Calculated properties

r2SCANh predicts that Mg2CaSb2 (space group P-3m1, no. 164) has a unit-cell volume (5 atoms) of 141.9 Å³ and a volume per atom of 28.39 Å³.